Simulation summary

* Rh₂ZnZr₃ [P4/mmm]: r2SCAN absorption cross section per unit volume of a small sphere in water from 400 to 700 nm 19 μm²/μm³, absorption cross section per unit volume of a small sphere in water from 700 to 1350 nm 4.6 μm²/μm³
* PtCu2Zn6 [P-3m1]: r2SCAN absorption cross section per unit volume of a small sphere in water from 400 to 700 nm 15 μm²/μm³, absorption cross section per unit volume of a small sphere in water from 700 to 1350 nm 2.8 μm²/μm³